Calculated properties

Formula, Symmetry, Functional, Result
tetragonal CsGaInO4Rb, "I-4, tetragonal", HSE, unit cell volume 301.4 Å³; number of formula units Z 2
cubic HgS4Zn3, "P-43m, cubic", PET-OMat-S (machine-learned potential), unit cell volume 173.9 Å³; number of formula units Z 1
HgCd2SSe2, P1, Stillinger-Weber (force field), unit cell volume (Z = 1) 161.0 Å³
orthorhombic Ba6LiNb8O30Ru2, "Amm2, orthorhombic", r²SCAN, unit cell volume (Z = 2) 1272 Å³
Na4LiI5, Immm, PET-OMat-S (machine-learned potential), unit cell volume 667.9 Å³; number of atoms in the cell 20
tetragonal Mn2P2Ti, "I4/mmm, tetragonal", r²SCAN, unit cell volume 124.4 Å³; number of formula units Z 2; volume per atom 12.44 Å³
tetragonal AgGaS2, -, revPBE+D3, unit cell volume (16 atoms) 336.0 Å³; volume per atom 21.00 Å³
monoclinic CuRb2Te2, "C2/m, monoclinic", r²SCAN+rVV10, unit cell volume 716.6 Å³; number of formula units Z 4
tetragonal Ba4CdO5, "I4/mmm, tetragonal", GGA-PBE, unit cell volume (20 atoms) 416.1 Å³
cubic Ge4SiSn3, "P-43m, cubic", GGA-PBEsol, unit cell volume 212.1 Å³; number of atoms in the cell 8
tetragonal Ag9SrZn2, "I41/amd, tetragonal", r²SCAN, unit cell volume (48 atoms) 910.1 Å³
rhombohedral Al2BaO6Sn, "R-3, rhombohedral", GGA-PBEsol, unit cell volume (hexagonal axes) 424.5 Å³; number of formula units Z 3
orthorhombic S3SeW2, "Pmn21, orthorhombic", PET-OMAD-S+D3(BJ) (machine-learned potential), unit cell volume 205.6 Å³; number of atoms in the cell 12
LaYBi, Fmmm, HISS, unit cell volume 745.7 Å³; number of formula units Z 8
trigonal NbS6VZr, "P3m1, trigonal", rev-vdW-DF2, unit cell volume (Z = 1) 174.7 Å³
cubic Ir4MgSc3, "Im-3m, cubic", r²SCAN, unit cell volume 257.1 Å³; number of atoms in the cell 16
rhombohedral Se3Y2, "R-3c, rhombohedral", HSE, "unit cell volume (hexagonal axes, 30 atoms) 863.7 Å³"
monoclinic Bi2Rh, "P21/c, monoclinic", r²SCAN+rVV10, unit cell volume (Z = 4) 292.9 Å³
orthorhombic O6Sr2TiZr, "Amm2, orthorhombic", MACE-MPA-0 (machine-learned potential), unit cell volume (20 atoms) 276.3 Å³; volume per atom 13.82 Å³
2H-AlAuO2, "P63/mmc, hexagonal", HSE12s, unit cell volume 87.84 Å³; number of atoms in the cell 8
tetragonal AgCuGaInS4, "I-4, tetragonal", r²SCAN+rVV10, unit cell volume 337.1 Å³; number of atoms in the cell 16
monoclinic Mo2W3, "C2/m, monoclinic", GGA-PBEsol, unit cell volume 155.4 Å³; number of atoms in the cell 10
Cu2HgPbTe4, I-42m, HSE, unit cell volume (Z = 2) 499.0 Å³
orthorhombic MoW, "Cmme, orthorhombic", DFT-LDA, unit cell volume (8 atoms) 122.0 Å³; volume per atom 15.25 Å³
monoclinic As2In6NPSb2, "Cm, monoclinic", r²SCAN, unit cell volume (24 atoms) 658.5 Å³
orthorhombic KO5Sr2Ta, "Immm, orthorhombic", r²SCAN+rVV10, unit cell volume 281.9 Å³; number of atoms in the cell 18
TiVW2N2, C222, PET-OMat-S (machine-learned potential), unit cell volume 284.9 Å³; number of atoms in the cell 24
orthorhombic Al2Ta, "Pmmn, orthorhombic", GGA-PBEsol, unit cell volume (Z = 2) 100.1 Å³; volume per atom 16.69 Å³
cubic Al2CaO4, "Fd-3m, cubic", MS0, unit cell volume (Z = 8) 609.5 Å³; volume per atom 10.88 Å³
hexagonal B3Re4W3, "P63mc, hexagonal", r²SCAN, unit cell volume (Z = 2) 245.2 Å³
Hg2STe, P3m1, DFT-LDA, unit cell volume 116.5 Å³; number of formula units Z 1; volume per atom 29.12 Å³
trigonal Cd3MgSeTe3, "P3m1, trigonal", DFT-LDA, unit cell volume 248.5 Å³; number of formula units Z 1; volume per atom 31.07 Å³